Computed values

| Crystal | Space group | Functional | Remark | Result |
|---|---|---|---|---|
| Ni₃Hf | R3̄m | r2SCAN + SOC | The undoped crystal's own electrons and holes change the coefficient by 10 μV/K or more up to 10²¹ per cm³ at 300 K, up to 10²¹ at 600 K and up to 10²¹ at 900 K, and the second set's often at heavier doping and lower temperature too. Those values, of which some even have their sign reversed, hang on the overlap, and on giving electrons and holes the same relaxation time. HSE06 gives these bands no gap | undoped conductivity σ along lattice vector a divided by scattering time τ at 300 K 77 ×10¹⁸ per Ω m s; undoped conductivity σ along lattice vector a divided by scattering time τ at 600 K 81 ×10¹⁸ per Ω m s; undoped conductivity σ along lattice vector a divided by scattering time τ at 900 K 85 ×10¹⁸ per Ω m s; undoped electrical conductivity over relaxation time along the c axis at 300 K 110 ×10¹⁸ per Ω m s; undoped electrical conductivity over relaxation time along the c axis at 600 K 110 ×10¹⁸ per Ω m s; undoped electrical conductivity over relaxation time along the c axis at 900 K 110 ×10¹⁸ per Ω m s |
| SnCd₂SiAs₄ | I4̄ | HSE06 + SOC | - | undoped conductivity σ along lattice vector a divided by scattering time τ at 600 K 0.00057 ×10¹⁸ per Ω m s; undoped conductivity σ along lattice vector a divided by scattering time τ at 900 K 0.020 ×10¹⁸ per Ω m s; undoped electrical conductivity over relaxation time along the c axis at 600 K 0.00057 ×10¹⁸ per Ω m s; undoped electrical conductivity over relaxation time along the c axis at 900 K 0.020 ×10¹⁸ per Ω m s |
| Sn₂Li₇ | Cmmm | r2SCAN + SOC | The undoped crystal's own electrons and holes change the coefficient by 10 μV/K or more up to 10²⁰ per cm³ at 300 K, up to 10²¹ at 600 K and up to 10²¹ at 900 K, and the second set's often at heavier doping and lower temperature too. Those values, of which some even have their sign reversed, hang on the overlap, and on giving electrons and holes the same relaxation time. r2SCAN can close a real gap. HSE06 gives these bands no gap | intrinsic electrical conductivity divided by the relaxation time at 300 K 120 ×10¹⁸ per Ω m s; intrinsic electrical conductivity divided by the relaxation time at 600 K 130 ×10¹⁸ per Ω m s; intrinsic electrical conductivity divided by the relaxation time at 900 K 130 ×10¹⁸ per Ω m s |
| BiInTe3 | P21/m | r2SCAN + SOC | The undoped crystal's own electrons and holes change the coefficient by 10 μV/K or more up to 10¹⁹ per cm³ at 300 K, up to 10²⁰ at 600 K and up to 10²⁰ at 900 K, and the second set's often at heavier doping and lower temperature too. Those values, of which some even have their sign reversed, hang on the gap, and on giving electrons and holes the same relaxation time. r2SCAN usually makes a gap too narrow. HSE06 gives these bands a gap of 0.24 eV | intrinsic conductivity per relaxation time σ/τ at 300 K along the least conductive axis 0.029 ×10¹⁸ per Ω m s; intrinsic conductivity per relaxation time σ/τ at 600 K along the least conductive axis 0.18 ×10¹⁸ per Ω m s; intrinsic conductivity per relaxation time σ/τ at 900 K along the least conductive axis 0.31 ×10¹⁸ per Ω m s |
| MgCu₂SiTe₄ | I4̄2m | HSE06 + SOC | - | undoped conductivity σ along lattice vector a divided by scattering time τ at 900 K 0.0015 ×10¹⁸ per Ω m s; undoped electrical conductivity over relaxation time along the c axis at 900 K 0.0011 ×10¹⁸ per Ω m s |
| ZrCuCsSe₃ | Cmcm | HSE06 + SOC | - | undoped conductivity σ along lattice vector a divided by scattering time τ at 600 K 0.0023 ×10¹⁸ per Ω m s; undoped conductivity σ along lattice vector a divided by scattering time τ at 900 K 0.084 ×10¹⁸ per Ω m s; undoped electrical conductivity over relaxation time along the c axis at 600 K 0.00058 ×10¹⁸ per Ω m s; undoped electrical conductivity over relaxation time along the c axis at 900 K 0.022 ×10¹⁸ per Ω m s |
| RuAsP | Pmn2₁ | HSE06 + SOC | - | intrinsic electrical conductivity divided by the relaxation time at 600 K 0.00059 ×10¹⁸ per Ω m s; intrinsic electrical conductivity divided by the relaxation time at 900 K 0.028 ×10¹⁸ per Ω m s |
| InZnPS | R3m | HSE06 + SOC | - | intrinsic electrical conductivity divided by the relaxation time at 900 K 0.00014 ×10¹⁸ per Ω m s |
| As₂Se₂S | C2/m | HSE06 + SOC | - | largest principal value of the undoped σ/τ tensor at 600 K 0.00055 ×10¹⁸ per Ω m s; largest principal value of the undoped σ/τ tensor at 900 K 0.034 ×10¹⁸ per Ω m s; undoped σ/τ along the second-best conducting axis at 600 K 0.00029 ×10¹⁸ per Ω m s; undoped σ/τ along the second-best conducting axis at 900 K 0.015 ×10¹⁸ per Ω m s; intrinsic conductivity per relaxation time σ/τ at 600 K along the least conductive axis 3.8e-05 ×10¹⁸ per Ω m s; intrinsic conductivity per relaxation time σ/τ at 900 K along the least conductive axis 0.0026 ×10¹⁸ per Ω m s |